Computed values

* Sn₂Sc₂Y₂C (I4/mmm, no. 139): r2SCAN average Y Bader charge 1.68 e, average Sc Bader charge 1.58 e, average Sn Bader charge -2.12 e, average C Bader charge -2.27 e
* SnBi₄Se₇ (P3̄m1, no. 164), at 300 kelvin: r2SCAN+rVV10 phononic part of the thermal conductivity for heat flow along the crystallographic a axis 1.7 W/(m·K), lattice thermal conductivity κ_l in the b direction 1.7 W/(m·K)
* tetragonal Ir₃Si (101)/hexagonal Sc₂O₂S (0001): r2SCAN+rVV10 minimum atom–atom distance between film and substrate 1.79 Å, dipole-induced potential shift at the interface 0.961 eV
* β-dicobalt diphosphate, spin spiral with a rotation angle of 120°: LDA computed energy gap 0.00 eV
* HfScSi₄ (Amm2, no. 38): r2SCAN (remark: metallic, and in good metals electrons carry most of the heat) bulk-to-shear modulus ratio 1.22, v_l 6.42 km/s, shear-wave speed c_s 4.02 km/s, average acoustic velocity 4.43 km/s, Debye temperature (Θ_D) 518 K, minimal lattice thermal conductivity (k_min) 1.2 W/(m·K)
* titanium monoarsenide (P6̄m2, no. 187), -3% equibiaxial strain in (0001): r2SCAN (remark: without LO-TO splitting) highest Γ-point phonon frequency 274 cm⁻¹
* K₂NaOCl (P4/mbm, no. 127): r2SCAN (remark: doubtful) mean atomic volume 24.0 Å³/atom
* Ga₄Ti₂Lu (I4/mmm, no. 139): r2SCAN modulus of rigidity 65.4 GPa, modulus of elasticity in tension 163 GPa, Poisson's ratio 0.24, D_calc 7.56 g/cm³, bulk modulus 105 GPa, Ranganathan–Ostoja-Starzewski anisotropy index 0.36